Computed values

Within DFT (r2SCAN), CsHF [C2/m, monoclinic] (at 3 GPa) (remark: doubtful: two programs disagree under PBEsol) is found to have a distance from hydrogen to the closest atom in its first coordination shell of 0.757 angstrom and a distance from H to its farthest first-shell neighbor of 0.757 angstrom.